Formula	Space group	Functional	Remark	Bulk modulus divided by modulus of rigidity	Longitudinal sound velocity [km s⁻¹]	Shear wave velocity [km s⁻¹]	Average acoustic velocity [km s⁻¹]	T_Debye [K]	κ_L,min [W/m·K]
stannic pyrophosphate (SnP2O7)	No. 14	r2SCAN	-	1.15	5.27	3.35	3.68	459	1.2
ScRu2	No. 227	r2SCAN	metallic, and in good metals electrons carry most of the heat	4.56	5.54	2.28	2.58	304	0.88
Ti3Ru2Au	P4/mmm	r2SCAN	metallic, and in good metals electrons carry most of the heat	2.68	5.46	2.72	3.05	366	0.98
C12H7Br3O	P-1	r2SCAN+rVV10	-	2.93	2.58	1.25	1.41	178	0.51
magnesium cobalt sulfide (MgCo2S4)	No. 227	r2SCAN	-	2.28	6.61	3.48	3.89	454	1.2
BaHfAs2	No. 166	r2SCAN+rVV10	metallic, and in good metals electrons carry most of the heat	1.63	4.21	2.45	2.72	272	0.57
NaBa3Os2O9	No. 194	r2SCAN	metallic, and in good metals electrons carry most of the heat	2.46	4.39	2.25	2.52	309	0.84
LaY4Au5	No. 123	r2SCAN	metallic, and in good metals electrons carry most of the heat	2.90	3.56	1.73	1.95	202	0.47
ZnFeSiO4	No. 63	r2SCAN+U	-	2.68	7.08	3.53	3.96	535	1.6
Y3IrAl3Sn2	No. 189	r2SCAN	metallic, and in good metals electrons carry most of the heat	1.42	5.10	3.07	3.40	362	0.80
alpha-Na2PtO3	-	r2SCAN	-	1.82	5.17	2.91	3.24	431	1.2
Sc6As5P	C2/m	r2SCAN	metallic, and in good metals electrons carry most of the heat	1.50	6.18	3.67	4.06	444	1.0
HfNiRh4Zn2	No. 123	r2SCAN	metallic, and in good metals electrons carry most of the heat	2.29	5.30	2.78	3.11	385	1.0
C13H14O5	No. 4	r2SCAN+rVV10	-	2.20	3.95	2.10	2.35	343	1.1
MgCdTe2	R3m	r2SCAN+rVV10	-	3.05	3.48	1.66	1.87	172	0.36
Bi2Co2O7	No. 227	r2SCAN+U	-	1.96	6.17	3.40	3.79	504	1.4
CaFeRuP2	No. 119	r2SCAN	metallic, and in good metals electrons carry most of the heat	1.22	6.03	3.77	4.16	498	1.2
Ag2Hg7P8Br6	No. 12	r2SCAN	-	3.11	3.29	1.56	1.76	179	0.42
La2MgIn	No. 123	r2SCAN	metallic, and in good metals electrons carry most of the heat	2.02	3.57	1.95	2.17	205	0.42
monoclinic lithium nitridoborate	-	r2SCAN	-	1.77	8.04	4.56	5.07	719	2.2
Ba3Cr2O7	No. 2	r2SCAN+U	-	1.80	5.19	2.93	3.26	405	1.1
2,3-dihydroxybutanedioic acid (C4H6O6)	No. 2	r2SCAN+rVV10	-	1.67	5.05	2.91	3.23	481	1.5
Y2Ga3Al	No. 8	r2SCAN	metallic, and in good metals electrons carry most of the heat	1.42	5.27	3.18	3.51	383	0.87
Y3Sc2Al3O12	Ia-3d	r2SCAN	-	1.87	8.12	4.54	5.05	662	1.9
MgIn3Bi	No. 2	r2SCAN+rVV10	metallic, and in good metals electrons carry most of the heat	4.16	2.70	1.15	1.30	130	0.32
CaY2In3	No. 123	r2SCAN	metallic, and in good metals electrons carry most of the heat	1.99	3.89	2.14	2.38	237	0.51
PtCuAl3	No. 11	r2SCAN	metallic, and in good metals electrons carry most of the heat	2.23	5.29	2.80	3.13	375	0.98
CsSnBi	No. 186	r2SCAN+rVV10	-	1.84	2.55	1.43	1.59	136	0.25
Cr5As4	No. 87	r2SCAN	metallic, and in good metals electrons carry most of the heat	1.27	4.51	2.80	3.09	359	0.86
YPd2Au6	No. 12	r2SCAN	metallic, and in good metals electrons carry most of the heat	4.16	3.47	1.48	1.67	191	0.53
Pd6Ge2Sb	P-62m	r2SCAN	metallic, and in good metals electrons carry most of the heat	3.98	4.34	1.88	2.12	252	0.71
C17H20O	No. 9	r2SCAN+rVV10	-	2.04	3.81	2.07	2.31	339	1.1